In2Al5P7 (R3m)
functional: r2SCAN
volume of the unit cell (hexagonal axes): 921.9 Å³
number of formula units Z: 3
volume per atom: 21.95 Å³

Ti3Re2Al (#123)
functional: r2SCAN
cell volume V (Z = 1): 92.40 Å³
volume per atom: 15.40 Å³

CuPtS2 (#180)
functional: r2SCAN+rVV10
unit cell volume: 197.9 Å³
number of atoms in the cell: 12

TaMo (#221)
functional: MS2
volume of the unit cell: 32.80 Å³
number of formula units Z: 1

TiGe (#194)
functional: PBEsol
conventional cell volume (4 atoms): 83.42 Å³

Mn5B2 (C2/c)
functional: CHGNet 0.3.0 (machine-learned potential)
volume of the conventional unit cell (28 atoms): 261.0 Å³

GeSi2C3 (I-4m2)
functional: PBEsol
cell volume: 130.1 Å³
number of atoms in the cell: 12
volume per atom: 10.84 Å³

Ta2V2Si4SbP3 (#107)
functional: HISS
unit cell volume: 350.1 Å³
number of formula units Z: 2

La2Ni2SnSiAs2 (#99)
functional: HSE06
unit-cell volume: 172.0 Å³
number of formula units Z: 1

Ni2Hg6Zn5 (#217)
functional: PBE
volume of the unit cell: 916.8 Å³
number of atoms in the cell: 52

Ni8CuAu3 (#187)
functional: PBEsol
unit cell volume (Z = 1): 149.2 Å³

La6SbAs3Se2 (C2)
functional: PBEsol
volume of the unit cell: 694.7 Å³
number of formula units Z: 2
volume per atom: 28.95 Å³

Nb5V2 (#139)
functional: PBEsol
unit cell volume (14 atoms): 227.3 Å³

NaRa2O6Br (#225)
functional: HSE06
volume of the unit cell (Z = 4): 581.1 Å³

ordered Ge0.25Si0.75 (#164)
functional: SG4
cell volume (8 atoms): 163.3 Å³

PbSi7 (#38)
functional: WC
unit-cell volume: 352.5 Å³
number of atoms in the cell: 16